{"formula": "CoPd5Si2", "sg": "Pmn21", "case": "double counting: fixed, bands: r2scan, kelvin: 600", "xc": "r2SCAN+DMFT at 600 K with a fixed double counting", "smaller of the magnetic-ion shares of the valence and conduction band edge states in DMFT, taken as 0 when no gap exists or a wide band sets it [%]": 0.00}
{"formula": "Y2Fe3Ru", "sg": "R-3m, #166", "case": "double counting: fixed, bands: r2scan, kelvin: 600", "xc": "r2SCAN+DMFT at 600 K with a fixed double counting", "smaller of the magnetic-ion shares of the valence and conduction band edge states in DMFT, taken as 0 when no gap exists or a wide band sets it [%]": 0.00}
{"formula": "Ti6ON5", "sg": "C2/m", "xc": "PBEsol+DMFT at 600 K", "smaller of the magnetic-ion shares of the valence and conduction band edge states in DMFT, taken as 0 when no gap exists or a wide band sets it [%]": 0.00}
{"formula": "Ni2PdCu", "sg": "P4/mmm, #123", "case": "double counting: fixed, bands: r2scan, kelvin: 600", "xc": "r2SCAN+DMFT at 600 K with a fixed double counting", "smaller of the magnetic-ion shares of the valence and conduction band edge states in DMFT, taken as 0 when no gap exists or a wide band sets it [%]": 0.00}
{"formula": "Mn3Co6Ge2P", "sg": "P-3m1", "case": "double counting: fixed, kelvin: 600", "xc": "r2SCAN+DMFT at 600 K with a fixed double counting", "smaller of the magnetic-ion shares of the valence and conduction band edge states in DMFT, taken as 0 when no gap exists or a wide band sets it [%]": 0.00}
{"formula": "PbRhO3", "sg": "Fd-3m, #227", "case": "double counting: following, bands: r2scan, kelvin: 600", "xc": "r2SCAN+DMFT at 600 K", "smaller of the magnetic-ion shares of the valence and conduction band edge states in DMFT, taken as 0 when no gap exists or a wide band sets it [%]": 0.00}
{"formula": "CrRu4Ga2Al", "sg": "P4/mmm, #123", "xc": "PBEsol+DMFT at 600 K with a fixed double counting", "smaller of the magnetic-ion shares of the valence and conduction band edge states in DMFT, taken as 0 when no gap exists or a wide band sets it [%]": 0.00}
{"formula": "Ti3Ga2O", "sg": "P4132, #213", "xc": "PBEsol+DMFT at 600 K with a fixed double counting", "smaller of the magnetic-ion shares of the valence and conduction band edge states in DMFT, taken as 0 when no gap exists or a wide band sets it [%]": 0.00}
{"formula": "Fe5GeB2", "sg": "I4/mcm", "case": "u: 7.6, double counting: fixed, bands: pbesol, kelvin: 600", "xc": "PBEsol+DMFT at 600 K with U = 7.6 eV and a fixed double counting", "smaller of the magnetic-ion shares of the valence and conduction band edge states in DMFT, taken as 0 when no gap exists or a wide band sets it [%]": 0.00}
{"formula": "ScZrFe3Ru", "sg": "R3m, #160", "case": "double counting: fixed, bands: r2scan, kelvin: 600", "xc": "r2SCAN+DMFT at 600 K with a fixed double counting", "smaller of the magnetic-ion shares of the valence and conduction band edge states in DMFT, taken as 0 when no gap exists or a wide band sets it [%]": 0.00}
{"formula": "Ti4VN4", "sg": "I4/m", "xc": "PBEsol+DMFT at 600 K", "smaller of the magnetic-ion shares of the valence and conduction band edge states in DMFT, taken as 0 when no gap exists or a wide band sets it [%]": 0.00}
{"formula": "Ba3Fe2Sc2GePO5", "sg": "I4mm, #107", "case": "double counting: following, bands: r2scan, kelvin: 600", "xc": "r2SCAN+DMFT at 600 K", "smaller of the magnetic-ion shares of the valence and conduction band edge states in DMFT, taken as 0 when no gap exists or a wide band sets it [%]": 0.00}